Computed values

formula	space group	case	method	remark	result
trigonal PtSn2TaSe8	No. 156	-	rev-vdW-DF2	-	mean atomic volume 24.0 Å³ per atom
triclinic HgHCl	No. 1	-	optB88-vdW	-	hole effective mass (harmonic mean over directions) 1.318 m0
monoclinic PuSc2Cl6	No. 12	-	r²SCAN+rVV10	-	Sc–Cl nearest-neighbor distance 2.53 Å; Pu–Cl nearest-neighbor distance 2.81 Å
Tl2Cu2MnTe4	C2/m	-	r²SCAN+rVV10	-	E_f -0.29 eV per atom
rhombohedral NpSm3K3S8	No. 166	-	r²SCAN+rVV10 shifted to the HSE06 gap	-	refractive index perpendicular to the c axis at 589 nm 2.23; refractive index along the c axis at 589 nm 2.05
tetragonal Sn(110)/cubic CrN(100)	-	-	r²SCAN+rVV10	this method failed a lab check: work of separation	W_sep 0.93 J m⁻²
rhombohedral InLaN2	No. 166	-	DFT-r2SCAN	-	volumetric mass density 7.61 g cm⁻³; energy relative to competing phases 103 meV atom⁻¹; cohesive energy (E_coh) 4.69 eV per atom
Sr3Pd16O32	P-1	-	DFT-HSE06	-	maximum absolute local magnetic moment on Pd (atomic-sphere integration) 0.43 μ_B; maximum absolute local magnetic moment on O (atomic-sphere integration) 0.11 μ_B
Ca2Ag	Pnma	-	DFT-PBEsol	-	mean atomic volume 31.8 Å³ per atom
orthorhombic CrAsO4 (chromic arsenate)	No. 62	absolute temperature 300 K	r²SCAN+U	-	3rd-order/2nd-order force ratio in percent for thermal displacements with classical statistics 15; 4ph percentage of the scattering rate of heat-carrying modes 3; off-diagonal contribution to lattice thermal conductivity in percent 2
NbMnCoGa	F-43m	neutral Mn vacancy, 32-atom cell, from the pure elements	SevenNet-l3i5 (machine-learned potential)	-	E_form -0.43 eV
monoclinic Ta2O5(111)/orthorhombic Sr2Si(100)	-	-	r²SCAN+rVV10	-	W_sep 1.69 J m⁻²; shortest distance across the interface 2.23 Å; interfacial dipole 2.57 eV
tetragonal PtYLiGe2	No. 119	-	DFT-r2SCAN	-	perceptual lightness L* 74; CIELAB a* -4; b* value 2; CIELAB chroma 4
Li6TeO6	R-3	-	DFT-r2SCAN	-	highest LO frequency of the IR-active modes 768 cm-1
tetragonal VTi4Ge3	No. 140	-	DFT-r2SCAN	-	bulk modulus 145 GPa
triclinic PtSi3As2	No. 1	p-type transport	HSE06 with spin–orbit coupling	-	thermopower at 600 K for a doping level of 1e+18 cm⁻³ 605 uV/K; thermopower at 600 K for a doping level of 1e+19 cm⁻³ 410 uV/K; thermopower at 600 K for a doping level of 1e+20 cm⁻³ 225 uV/K; thermopower at 600 K for a doping level of 1e+21 cm⁻³ 81 uV/K